{"compound": "KHTeO3", "space_group": "P-1", "method": "TM", "electron effective mass [m₀]": 1.13}
{"compound": "ordered MnCdS0.5Se1.5", "space_group": "R3m", "method": "SevenNet-l3i5 (machine-learned potential)", "remark": "not the ground state", "average volume per atom [Å^3/atom]": 21.3}
{"compound": "Al3As4K6Li3Sb2", "space_group": "Ibam", "method": "r2SCAN+rVV10", "average volume per atom [Å^3/atom]": 26.2}
{"compound": "SrYIrO6", "space_group": "P-31c", "method": "r2SCAN", "ρλ product along the least favorable axis [×10⁻¹⁶ Ω m²]": 79.3, "spin polarization P of the electric current [%]": 100}
{"compound": "MgZn5", "space_group": "P6/mmm", "method": "r2SCAN", "Im ε_inter at ħω = 0.5 eV": 69, "Im ε_inter at ħω = 0.75 eV": 56, "Im ε_inter at ħω = 1 eV": 63, "Im ε_inter at ħω = 1.25 eV": 44, "Im ε_inter at ħω = 1.5 eV": 26, "Im ε_inter at ħω = 2 eV": 22}
{"compound": "Al4Ba6La2O15", "space_group": "P2/c", "method": "r2SCAN", "electron effective mass [m₀]": 0.72}
{"compound": "BaMg5Ag2", "space_group": "Immm", "system": "(011) surface, ending in half a plane of Ba over Mg", "method": "r2SCAN", "work function Φ [eV]": 2.69}
{"compound": "Al2MgZn2(100) slab", "space_group": "I4/mmm", "system": "5.8 Å film", "method": "HSEsol", "remark": "doubtful", "near-Fermi-level density of states (DOS, window half-width ≈ 0.2 eV) [states/eV per atom]": 0.389}
{"compound": "CaLaCu2", "space_group": "Amm2", "method": "r2SCAN", "La quadrupolar coupling constant C_Q (absolute value) [MHz]": 20.7, "highest NQR transition frequency for La [MHz]": 4.23}
{"compound": "Ga2Nb3Ru3", "space_group": "R3m", "method": "HSE06", "average volume per atom [Å^3/atom]": 15.1}
{"compound": "RbSe5Sr2U", "space_group": "Immm", "method": "r2SCAN+rVV10", "electron effective mass [m₀]": 5.40}
{"compound": "Au2BiScSe4", "space_group": "Amm2", "method": "vdW-DF-cx", "theoretical minimum direct band gap [eV]": 0.183}